First-principles data

According to DFT (r2SCAN), a (010) slab of Ga4NiY [Cmcm] (top layer 2 Ga, then Ga) has an electron work function of 4.14 eV. At the DFT (r2SCAN) level, a (11-20) slab of Cd8Ho3 [R-3m] shows an electron work function of 4.08 eV. At the DFT (r2SCAN) level, a (100) slab of Pt5Ni [P4/mmm] (top layer NiPt2, then 3 Pt) shows an electron work function of 4.92 eV. At the DFT (r2SCAN) level, a (110) slab of GaAg2Ca [Pnma] shows an electron work function of 3.63 eV. According to HSEsol, a (11-20) slab of Sn2AuSb [R3m] (film 4.1 angstroms in thickness) has an electron work function of 4.83 eV. According to DFT (r2SCAN), a (103) slab of Pd2NpSi2 [I4/mmm] (top layer Pd, then Si) has an electron work function of 3.99 eV. At the DFT (LDA) level, a (11-20) slab of GaIn3Te4 [R-3m] (film 10.7 angstroms in thickness) shows an electron work function of 4.50 eV. According to r²SCAN+rVV10, a (10-10) slab of Sn2AuCo3 [P-3m1] (film 11.2 angstroms in thickness) has an electron work function of 4.48 eV. At the DFT (r2SCAN) level, a (0001) slab of Sn5Ca [P-3m1] shows an electron work function of 3.59 eV. At the DFT (r2SCAN) level, the (010) surface of SmAu4Si2 [Cmmm] shows an electron work function of 4.30 eV. At the DFT (r2SCAN) level, a (111) slab of cubic dititanium carbide shows an electron work function of 4.59 eV. At the DFT (r2SCAN) level, the (001) surface of LaCuAl3 [I4mm] (ending in La over Al) shows an electron work function of 2.69 eV. According to DFT (r2SCAN), the (0001) surface of Al2Ti5N3 [R-3m] (ending in Al over Ti, N and Ti) has an electron work function of 4.11 eV. At the r²SCAN+rVV10 level, a (001) slab of Pt4Rh3Cr2 [C2/m] (film 15.3 angstroms in thickness) (remark: not the ground state; doubtful) shows an electron work function of 4.73 eV. At the DFT (r2SCAN) level, a (011) slab of SnCoMn2 [Imm2] (top layer Mn, then Sn) shows an electron work function of 3.72 eV. According to r²SCAN+rVV10, a (001) slab of Ba2LiN [P4_2/nmc] (top layer BaN, then Ba) has an electron work function of 2.50 eV.